First-principles data

crystal & symmetry & functional & volume of the conventional unit cell (hexagonal axes, 30 atoms) [Å³] \\
\hline
In$_2$Al$_3$NP$_4$ & No. 160 & LDA & 593.6 \\